## MnPt6In [No. 123]
r2SCAN results
interband contribution to ε2 at 0.5 eV: 46
interband contribution to ε2 at 0.75 eV: 49
interband contribution to ε2 at 1 eV: 38
interband contribution to ε2 at 1.25 eV: 30
interband contribution to ε2 at 1.5 eV: 29
interband contribution to ε2 at 2 eV: 26

## cubic Y2O3 [No. 206], Si substituting for Y paired with N substituting for O
PBE0 results
remark: N_O–Si_Y(+5) has rearranged away from the named sites; N_O–Si_Y(+5) may not be converged
association energy (N_O^{+4} + Si_Y^{+1} → (N_O-Si_Y)^{+5}, isolated defects minus complex): 0.97 eV

## Rb2PbF4 [No. 55]
r2SCAN results
me*[001]: 0.60 m_0
electron effective mass along a: 1.1 m_0
electron effective mass me* along the b direction: 4.5 m_0

## Hf4ZnGa11 [No. 99]
r2SCAN results
electric field gradient Vzz at Zn: 5.20 ×10²¹ V/m²
asymmetry parameter of the electric field gradient at Zn: 0.00
Zn quadrupolar coupling magnitude: 15.3 MHz
highest NQR transition frequency for Zn: 4.60 MHz

## Ti3VC4 [No. 65]
r2SCAN results
electron–phonon coupling constant λ: 0.50
relative contribution of the three lowest phonon branches to λ: 38 %
superconducting transition temperature: 2.7 K
anisotropic superconducting transition temperature: 3.4 K
McMillan Tc: 3.2 K
Allen–Dynes Tc: 3.3 K

## Sn2TeSe6 [No. 12]
r²SCAN+SOC results
remark: The undoped crystal's own electrons and holes change the coefficient by 10 μV/K or more up to 10¹⁹ per cm³ at 600 K and up to 10²⁰ at 900 K, and the second set's often at heavier doping and lower temperature too. Those values, of which some even have their sign reversed, hang on the gap, and on giving electrons and holes the same relaxation time. r2SCAN usually makes a gap too narrow. HSE06 gives these bands a gap of 0.58 eV
S (undoped, τ ∝ 1/DOS, 300 K): -276 μV K⁻¹
S (undoped, τ ∝ 1/DOS, 600 K): -146 μV K⁻¹
S (undoped, τ ∝ 1/DOS, 900 K): -97 μV K⁻¹

## Nb2O3 [No. 15], (110) face, outermost layer O, subsurface O and Nb
r2SCAN results
work function φ: 4.1 eV

## Er4Po3S4 [No. 12]
r²SCAN+rVV10 results
5d orbital population per Er atom (occupied states): 1.9
6p orbital population per Po atom (occupied states): 4.3
mean energy of the filled polonium 6p states measured from the valence band edge: -1.98 eV
3p orbital population per S atom (occupied states): 4.7
mean energy of the filled sulfur 3p states measured from the valence band edge: -2.90 eV

## Sc6Ni5Pd [No. 65]
r2SCAN results
volume: 16 A^3/atom

## half-Heusler HfPtPb [No. 216]
PBEsol results
remark: without LO-TO splitting
top zone-centre optical mode: 154 1/cm

## Ba2PuO3 [Cmc21]
r2SCAN results
magnitude of the spin contribution to the plutonium magnetic moment in the presence of SOC: 4.07 μ_B

## Ta4MnPt5 [No. 123]
r2SCAN results
Ta-5d N(EF) per eV per Ta atom: 0.51
Mn-3d N(EF) per eV per Mn atom: 0.13
Pt-5d N(EF) per eV per Pt atom: 0.20

## Ti2Pt2GeSi [No. 160], (0001) in-plane biaxial strain of -1%
r2SCAN results
softest optical mode frequency at q = 0 (negative if unstable): 61.92 1/cm
orientationally averaged electronic relative permittivity εr,∞: 16.75
directionally averaged long-wavelength refractive index: 4.092

## CaCu2S2 [No. 164], La substituting for Ca, under the most favorable growth conditions for the defect
r²SCAN with HSE06 band edges results
remark: further charges may be stable
formation energy at the VBM for charge state +1: -0.13 eV
formation energy at the VBM for charge state -1: 5.08 eV
formation energy at the VBM for charge state -2: 8.09 eV

## Ca2Ge3 [No. 63]
r2SCAN results
electronic DOS at the Fermi energy: 0.34 per eV per atom

## VWSn [No. 139], (101) face, slab thickness = 12.5 Å
HISS results
calculated energy band gap: 0.0 eV